Crystal; Space group; System; Method; E_surf [J/m^2]
ZrNi₂Be₃(021) surface; Cmmm; NM calculation; r²SCAN; 2.44